Computed values

Q: What does HSE06 + spin-orbit coupling give for valence-band holes in Ca1 Pd1 Te1 (space group P6<sub>3</sub>/mmc)?
A: The highest power factor over relaxation time (300 K) is 3.0 ×10¹⁰ W/(m K² s), the highest power factor over relaxation time (600 K) is 11 ×10¹⁰ W/(m K² s) and the highest power factor over relaxation time (900 K) is 22 ×10¹⁰ W/(m K² s).

Task: estimate the r2SCAN+rVV10 shifted to the HSE06 gap result for Rb2NpI2Cl4 (space group C2/m).
Answer: refractive index at 589 nm (along b) 1.80, refractive index at 589 nm (along c) 1.81 and refractive index at 589 nm (perpendicular to the bc plane) 1.92

Task: estimate the r2SCAN+rVV10 result for C<sub>15</sub>H<sub>15</sub>AsMoO<sub>3</sub>Si (space group P-1).
Answer: distance to the next valence band 0.00 eV

Task: estimate the r2SCAN with HSE06 band edges result for Pr on Tb's site in TbTaO4 (space group C2/c) (in the growth that favours it most).
Answer: formation energy with Fermi level at valence band top (charge 0) 0.13 eV

Task: estimate the r2SCAN+rVV10 result for R-3m PtCoO<sub>2</sub>(0001) on an Im-3m Nb(111) substrate, lattice match 4.
Answer: work of separation 6.04 J/m², shortest distance across 2.56 Å and contact potential 1.81 eV

Task: estimate the r2SCAN+rVV10 result for Ga1 Rb1 Te1 (space group Cmcm).
Answer: nearest neighbours (Ga–Ga) 2.64 Å, nearest neighbours (Ga–Te) 2.82 Å and nearest neighbours (Rb–Te) 3.52 Å

Q: What does r²SCAN give for Ac1 Be2 Pd3 (space group P6/mmm)?
A: The volume is 16.2 Å³ per atom.

Q: What does r2SCAN+rVV10 give for amorphous Ge<sub>44</sub>As<sub>20</sub>Te<sub>36</sub> (remark: a learned potential made the glass; this method failed its lab check; its conductivities tend to be low)?
A: The Allen-Feldman thermal conductivity (600 K) is 0.173 W/(m K).

Q: What does rVV10 give for C3H6Se (space group P21/c)?
A: The volume is 9.6 Å³ per atom.

Task: estimate the r²SCAN result for In1 Li3 N2(1 1 1) (space group Ia-3).
Answer: surface energy 0.90 J/m²

Q: What does r²SCAN give for monoclinic SiP<sub>2</sub>O<sub>7</sub> (space group P2<sub>1</sub>/c)?
A: The electrons per atom (filled shells, Si 3p) is 1.0, the band centre from the valence band top (filled shells, Si 3p) is -7.10 eV, the electrons per atom (filled shells, P 3p) is 1.1, the band centre from the valence band top (filled shells, P 3p) is -5.95 eV, the electrons per atom (filled shells, O 2p) is 5.1 and the band centre from the valence band top (filled shells, O 2p) is -3.19 eV.

Q: What does r2SCAN with HSE06 band edges give for N<sub>O</sub> in I1 La1 O9 V2 (space group Pbcm) (Wyckoff position 4d (0.46, 0.78, 0.25)) (remark: further charges may be stable)?
A: The emission width at 300 K (electron capture at charge 0) is 0.64 eV.

Task: estimate the r2SCAN+rVV10 result for C222<sub>1</sub> Y<sub>3</sub>TaO<sub>7</sub>(100) on an I-42d CuAlS<sub>2</sub>(110) substrate.
Answer: work of separation 1.02 J/m², shortest distance across 1.74 Å and interface dipole -1.93 eV

Q: What does rev-vdW-DF2 give for Cu3 Pt1 (space group I4/mmm)?
A: The density of states within about 0.2 eV of the Fermi level is 0.274 states/eV per atom.

Q: What does r2SCAN + spin-orbit coupling give for Al2 Ni9 Sn1 (space group P4/mmm)?
A: The magnetic anisotropy constant is -0.069 MJ/m³, the magnetic anisotropy energy is -0.0074 meV per magnetic atom and the spin magnetisation is 0.18 T.

Q: What does r2SCAN+rVV10 give for S8 Sn3 Te1 (space group R-3m) (remark: without LO-TO splitting)?
A: The top optical phonon is 339 cm⁻¹.